formula; space group; case; method; remark; result
AlBN2; P-4m2; -; LDA; doubtful; hole mass (harmonic mean over directions) 0.918 m_e
C11H13ClN2O; P-1; uniaxial strain ∥ [100]: +0.5%; rVV10; doubtful; hole mass (harmonic mean over directions) 3.852 m_e
In4Se3S3; Cm; -; LDA; doubtful; hole mass (harmonic mean over directions) 0.888 m_e
Na2SeS; P63mc; (10-10)-plane biaxial strain: -0.8%; vdW-DF2; doubtful; hole mass (harmonic mean over directions) 0.780 m_e
PbZrO4; I41/a; -; mBJ; -; hole mass (harmonic mean over directions) 2.848 m_e
C12H8O4S4; C2221; (001)-plane biaxial strain: +1.2%; BLYP+D3; doubtful; hole mass (harmonic mean over directions) 9.107 m_e
CdK2SiS4; I-42m; -; PBEsol; -; "hole mass (harmonic mean over directions) 1.470 m_e; shear modulus (Hill average) 13.80 GPa; Young's modulus (Hill average) 35.61 GPa; elastic constant C11 49.50 GPa; elastic constant C12 13.19 GPa"
Hg2CdMgTe4; R3m; -; PBEsol; doubtful: the gap is so narrow that the bands may be inverted; hole mass (harmonic mean over directions) 0.063 m_e